According to HSE06+SOC, conduction-band electrons in LaCuSi (space group P6$_3$/mmc) has a Seebeck coefficient α for a doping density of 1e+18/cm³ at 300 K of -13 μV K⁻¹, a Seebeck coefficient α for a doping density of 1e+19/cm³ at 300 K of -13 μV K⁻¹, a Seebeck coefficient α for a doping density of 1e+20/cm³ at 300 K of -13 μV K⁻¹ and a Seebeck coefficient α for a doping density of 1e+21/cm³ at 300 K of -12 μV K⁻¹.
At the HSE06+SOC level, electrons in Ba3AsN (space group P63/mmc) shows a Seebeck coefficient α for a doping density of 1e+18/cm³ at 300 K of -443 μV K⁻¹, a Seebeck coefficient α for a doping density of 1e+19/cm³ at 300 K of -253 μV K⁻¹, a Seebeck coefficient α for a doping density of 1e+20/cm³ at 300 K of -100 μV K⁻¹ and a Seebeck coefficient α for a doping density of 1e+21/cm³ at 300 K of -41 μV K⁻¹.
At the r2SCAN+SOC level, positive charge carriers (holes) in ZnWN$_2$ (space group P6$_3$mc) (remark: The undoped crystal's own electrons and holes change the coefficient by 10 μV/K or more up to 10¹⁹ per cm³ at 300 K, up to 10²⁰ at 600 K and up to 10²⁰ at 900 K, and the second set's often at heavier doping and lower temperature too. Those values, of which some even have their sign reversed, hang on the overlap, and on giving electrons and holes the same relaxation time. r2SCAN can close a real gap. HSE06 gives these bands a gap of 0.35 eV) shows a Seebeck coefficient α for a doping density of 1e+18/cm³ at 300 K of -60 μV K⁻¹, a Seebeck coefficient α for a doping density of 1e+19/cm³ at 300 K of -41 μV K⁻¹ and a Seebeck coefficient α for a doping density of 1e+20/cm³ at 300 K of 59 μV K⁻¹.
According to r2SCAN+SOC, conduction-band electrons in SrAg$_2$Si$_2$ (space group I4/mmm) (remark: The undoped crystal's own electrons and holes change the coefficient by 10 μV/K or more up to 10²¹ per cm³ at 300 K, up to 10²¹ at 600 K and up to 10²¹ at 900 K, and the second set's often at heavier doping and lower temperature too. Those values, of which some even have their sign reversed, hang on the overlap, and on giving electrons and holes the same relaxation time. r2SCAN can close a real gap) has a Seebeck coefficient α for a doping density of 1e+18/cm³ at 300 K of 0 μV K⁻¹, a Seebeck coefficient α for a doping density of 1e+19/cm³ at 300 K of 0 μV K⁻¹, a Seebeck coefficient α for a doping density of 1e+20/cm³ at 300 K of 0 μV K⁻¹ and a Seebeck coefficient α for a doping density of 1e+21/cm³ at 300 K of 0 μV K⁻¹.
At the r2SCAN+SOC level, positive charge carriers (holes) in ZrNiSi (space group Pnma) (remark: The undoped crystal's own electrons and holes change the coefficient by 10 μV/K or more up to 10²¹ per cm³ at 300 K, up to 10²¹ at 600 K and up to 10²¹ at 900 K, and the second set's often at heavier doping and lower temperature too. Those values, of which some even have their sign reversed, hang on the overlap, and on giving electrons and holes the same relaxation time. HSE06 gives these bands no gap) shows a Seebeck coefficient α for a doping density of 1e+18/cm³ at 300 K of -42 μV K⁻¹, a Seebeck coefficient α for a doping density of 1e+19/cm³ at 300 K of -41 μV K⁻¹, a Seebeck coefficient α for a doping density of 1e+20/cm³ at 300 K of -34 μV K⁻¹ and a Seebeck coefficient α for a doping density of 1e+21/cm³ at 300 K of 31 μV K⁻¹.
According to r2SCAN+SOC, positive charge carriers (holes) in Ba$_4$VN$_4$ (space group P$\bar{1}$) (remark: The undoped crystal's own electrons and holes change the coefficient by 10 μV/K or more up to 10¹⁹ per cm³ at 300 K, up to 10²⁰ at 600 K and up to 10²⁰ at 900 K, and the second set's often at heavier doping and lower temperature too. Those values, of which some even have their sign reversed, hang on the gap, and on giving electrons and holes the same relaxation time. r2SCAN usually makes a gap too narrow. HSE06 gives these bands a gap of 0.36 eV) has a Seebeck coefficient α for a doping density of 1e+18/cm³ at 300 K of 29 μV K⁻¹, a Seebeck coefficient α for a doping density of 1e+19/cm³ at 300 K of 298 μV K⁻¹, a Seebeck coefficient α for a doping density of 1e+20/cm³ at 300 K of 182 μV K⁻¹ and a Seebeck coefficient α for a doping density of 1e+21/cm³ at 300 K of 34 μV K⁻¹.
At the r2SCAN+SOC level, conduction-band electrons in AgI (space group F$\bar{4}$3m) shows a Seebeck coefficient α for a doping density of 1e+18/cm³ at 300 K of -288 μV K⁻¹, a Seebeck coefficient α for a doping density of 1e+19/cm³ at 300 K of -117 μV K⁻¹ and a Seebeck coefficient α for a doping density of 1e+20/cm³ at 300 K of -32 μV K⁻¹.
According to r2SCAN+SOC, positive charge carriers (holes) in Sr$_2$(CN$_2$)F$_2$ (space group P$\bar{3}$m1) (remark: The holes are so heavy that they may hop rather than move in bands, which the calculation assumes) has a Seebeck coefficient α for a doping density of 1e+18/cm³ at 300 K of 861 μV K⁻¹, a Seebeck coefficient α for a doping density of 1e+19/cm³ at 300 K of 662 μV K⁻¹, a Seebeck coefficient α for a doping density of 1e+20/cm³ at 300 K of 464 μV K⁻¹ and a Seebeck coefficient α for a doping density of 1e+21/cm³ at 300 K of 267 μV K⁻¹.
According to HSE06+SOC, conduction-band electrons in ScO$_2$ (space group C2/m) has a Seebeck coefficient α for a doping density of 1e+18/cm³ at 300 K of -671 μV K⁻¹, a Seebeck coefficient α for a doping density of 1e+19/cm³ at 300 K of -473 μV K⁻¹, a Seebeck coefficient α for a doping density of 1e+20/cm³ at 300 K of -277 μV K⁻¹ and a Seebeck coefficient α for a doping density of 1e+21/cm³ at 300 K of -99 μV K⁻¹.
At the r2SCAN+SOC level, conduction-band electrons in Ba$_4$Bi$_2$O$_9$ (space group P$\bar{1}$) shows a Seebeck coefficient α for a doping density of 1e+18/cm³ at 300 K of -474 μV K⁻¹, a Seebeck coefficient α for a doping density of 1e+19/cm³ at 300 K of -280 μV K⁻¹, a Seebeck coefficient α for a doping density of 1e+20/cm³ at 300 K of -116 μV K⁻¹ and a Seebeck coefficient α for a doping density of 1e+21/cm³ at 300 K of -26 μV K⁻¹.
At the r2SCAN+SOC level, conduction-band electrons in C$_6$H$_3$CsN$_2$O$_6$ (space group P$\bar{1}$) shows a Seebeck coefficient α for a doping density of 1e+18/cm³ at 300 K of -674 μV K⁻¹, a Seebeck coefficient α for a doping density of 1e+19/cm³ at 300 K of -475 μV K⁻¹, a Seebeck coefficient α for a doping density of 1e+20/cm³ at 300 K of -279 μV K⁻¹ and a Seebeck coefficient α for a doping density of 1e+21/cm³ at 300 K of -93 μV K⁻¹.
At the r2SCAN+SOC level, positive charge carriers (holes) in Ba$_4$Zn$_3$F$_{14}$ (space group P$\bar{6}$2m) (remark: The holes are so heavy that they may hop rather than move in bands, which the calculation assumes) shows a Seebeck coefficient α for a doping density of 1e+18/cm³ at 300 K of 895 μV K⁻¹, a Seebeck coefficient α for a doping density of 1e+19/cm³ at 300 K of 697 μV K⁻¹, a Seebeck coefficient α for a doping density of 1e+20/cm³ at 300 K of 499 μV K⁻¹ and a Seebeck coefficient α for a doping density of 1e+21/cm³ at 300 K of 302 μV K⁻¹.
At the r2SCAN+SOC level, electrons in TbRuAsO (space group P4/nmm) (remark: The undoped crystal's own electrons and holes change the coefficient by 10 μV/K or more up to 10²¹ per cm³ at 300 K, up to 10²¹ at 600 K and up to 10²¹ at 900 K, and the second set's often at heavier doping and lower temperature too. Those values, of which some even have their sign reversed, hang on the overlap, and on giving electrons and holes the same relaxation time. r2SCAN can close a real gap. In the DFT code and without spin-orbit coupling, HSE06 gives these bands no gap) shows a Seebeck coefficient α for a doping density of 1e+18/cm³ at 300 K of 6 μV K⁻¹, a Seebeck coefficient α for a doping density of 1e+19/cm³ at 300 K of 6 μV K⁻¹, a Seebeck coefficient α for a doping density of 1e+20/cm³ at 300 K of 6 μV K⁻¹ and a Seebeck coefficient α for a doping density of 1e+21/cm³ at 300 K of 6 μV K⁻¹.
At the r2SCAN+SOC level, conduction-band electrons in HfZrTiNi$_3$PdAs$_4$ (space group Pm) (remark: The undoped crystal's own electrons and holes change the coefficient by 10 μV/K or more up to 10²¹ per cm³ at 300 K, up to 10²¹ at 600 K and up to 10²¹ at 900 K, and the second set's often at heavier doping and lower temperature too. Those values hang on the overlap, and on giving electrons and holes the same relaxation time. r2SCAN can close a real gap. HSE06 gives these bands no gap) shows a Seebeck coefficient α for a doping density of 1e+18/cm³ at 300 K of -6 μV K⁻¹, a Seebeck coefficient α for a doping density of 1e+19/cm³ at 300 K of -7 μV K⁻¹, a Seebeck coefficient α for a doping density of 1e+20/cm³ at 300 K of -17 μV K⁻¹ and a Seebeck coefficient α for a doping density of 1e+21/cm³ at 300 K of -70 μV K⁻¹.
At the r2SCAN+SOC level, electron transport in SnHgAg2Te2S2 (space group Fmm2, no. 42) (remark: The undoped crystal's own electrons and holes change the coefficient by 10 μV/K or more up to 10¹⁸ per cm³ at 300 K, up to 10¹⁹ at 600 K and up to 10²⁰ at 900 K, and the second set's often at heavier doping and lower temperature too. Those values hang on the overlap, and on giving electrons and holes the same relaxation time. r2SCAN can close a real gap. HSE06 gives these bands a gap of 0.29 eV) shows a Seebeck coefficient α for a doping density of 1e+18/cm³ at 300 K of -15 μV K⁻¹, a Seebeck coefficient α for a doping density of 1e+19/cm³ at 300 K of -68 μV K⁻¹ and a Seebeck coefficient α for a doping density of 1e+20/cm³ at 300 K of -48 μV K⁻¹.
At the r2SCAN+SOC level, conduction-band electrons in alpha-Bi$_2$Ti$_4$O$_{11}$ shows a Seebeck coefficient α for a doping density of 1e+18/cm³ at 300 K of -594 μV K⁻¹, a Seebeck coefficient α for a doping density of 1e+19/cm³ at 300 K of -397 μV K⁻¹, a Seebeck coefficient α for a doping density of 1e+20/cm³ at 300 K of -208 μV K⁻¹ and a Seebeck coefficient α for a doping density of 1e+21/cm³ at 300 K of -65 μV K⁻¹.
According to HSE06+SOC, conduction-band electrons in Na$_2$ZnSiO$_4$ (space group Pc) has a Seebeck coefficient α for a doping density of 1e+18/cm³ at 300 K of -388 μV K⁻¹, a Seebeck coefficient α for a doping density of 1e+19/cm³ at 300 K of -199 μV K⁻¹ and a Seebeck coefficient α for a doping density of 1e+20/cm³ at 300 K of -60 μV K⁻¹.
According to r2SCAN+SOC, electrons in AgCuCdSiSe4 (space group I-4) (remark: The undoped crystal's own electrons and holes change the coefficient by 10 μV/K or more up to 10¹⁸ per cm³ at 900 K, and the second set's often at heavier doping and lower temperature too. Those values hang on the gap, and on giving electrons and holes the same relaxation time. r2SCAN usually makes a gap too narrow. HSE06 gives these bands a gap of 1.32 eV) has a Seebeck coefficient α for a doping density of 1e+18/cm³ at 300 K of -218 μV K⁻¹, a Seebeck coefficient α for a doping density of 1e+19/cm³ at 300 K of -76 μV K⁻¹ and a Seebeck coefficient α for a doping density of 1e+20/cm³ at 300 K of -24 μV K⁻¹.
According to HSE06+SOC, conduction-band electrons in Ca$_2$ZrTiSi$_2$O$_{10}$ (space group P$\bar{1}$) (remark: The electrons are so heavy that they may hop rather than move in bands, which the calculation assumes) has a Seebeck coefficient α for a doping density of 1e+18/cm³ at 300 K of -749 μV K⁻¹, a Seebeck coefficient α for a doping density of 1e+19/cm³ at 300 K of -550 μV K⁻¹, a Seebeck coefficient α for a doping density of 1e+20/cm³ at 300 K of -352 μV K⁻¹ and a Seebeck coefficient α for a doping density of 1e+21/cm³ at 300 K of -149 μV K⁻¹.
According to HSE06+SOC, conduction-band electrons in RhBO$_3$ (space group R$\bar{3}$c) has a Seebeck coefficient α for a doping density of 1e+18/cm³ at 300 K of -666 μV K⁻¹, a Seebeck coefficient α for a doping density of 1e+19/cm³ at 300 K of -468 μV K⁻¹, a Seebeck coefficient α for a doping density of 1e+20/cm³ at 300 K of -276 μV K⁻¹ and a Seebeck coefficient α for a doping density of 1e+21/cm³ at 300 K of -125 μV K⁻¹.
According to r2SCAN+SOC, holes in CsSr2Nb3O10 (space group P4/mmm) has a Seebeck coefficient α for a doping density of 1e+18/cm³ at 300 K of 742 μV K⁻¹, a Seebeck coefficient α for a doping density of 1e+19/cm³ at 300 K of 544 μV K⁻¹, a Seebeck coefficient α for a doping density of 1e+20/cm³ at 300 K of 347 μV K⁻¹ and a Seebeck coefficient α for a doping density of 1e+21/cm³ at 300 K of 158 μV K⁻¹.
According to HSE06+SOC, positive charge carriers (holes) in H-LaBO$_3$ has a Seebeck coefficient α for a doping density of 1e+18/cm³ at 300 K of 569 μV K⁻¹, a Seebeck coefficient α for a doping density of 1e+19/cm³ at 300 K of 372 μV K⁻¹, a Seebeck coefficient α for a doping density of 1e+20/cm³ at 300 K of 184 μV K⁻¹ and a Seebeck coefficient α for a doping density of 1e+21/cm³ at 300 K of 54 μV K⁻¹.
At the HSE06+SOC level, conduction-band electrons in SrGaSbO (space group P6$_3$mc) shows a Seebeck coefficient α for a doping density of 1e+18/cm³ at 300 K of -524 μV K⁻¹, a Seebeck coefficient α for a doping density of 1e+19/cm³ at 300 K of -328 μV K⁻¹, a Seebeck coefficient α for a doping density of 1e+20/cm³ at 300 K of -149 μV K⁻¹ and a Seebeck coefficient α for a doping density of 1e+21/cm³ at 300 K of -44 μV K⁻¹.
According to r2SCAN+SOC, positive charge carriers (holes) in Sr$_2$Ge$_3$O$_8$ (space group C2/m) has a Seebeck coefficient α for a doping density of 1e+18/cm³ at 300 K of 760 μV K⁻¹, a Seebeck coefficient α for a doping density of 1e+19/cm³ at 300 K of 562 μV K⁻¹, a Seebeck coefficient α for a doping density of 1e+20/cm³ at 300 K of 365 μV K⁻¹ and a Seebeck coefficient α for a doping density of 1e+21/cm³ at 300 K of 173 μV K⁻¹.